DFT results

At the PBE+D3(BJ) level, SbB3N4 (Pmm2) shows a cell volume (Z = 1) of 105.0 Å³ and a volume per atom of 13.13 Å³.
According to GGA-PBE, PbCl2-type strontium fluoride has a unit-cell volume of 184.7 Å³ and a number of atoms in the cell of 12.
At the r2SCAN meta-GGA level, Na6CrH8 (Fm-3m) shows a unit cell volume of 818.4 Å³ and a number of atoms in the cell of 60.
According to r2SCAN meta-GGA, BaSrCu2O4 (Amm2) has a unit cell volume of 246.7 Å³ and a number of formula units Z of 2.